DFT results

With r²SCAN, we obtain for monoclinic CrPSe3 [C2/m] a density of 4.41 g/cc, an energy above the lowest-energy combination of other phases of 69 meV/atom, an energy of cohesion of 3.30 eV atom⁻¹ and an electronic density of states at the Fermi level N(EF) of 0.21 per eV per atom.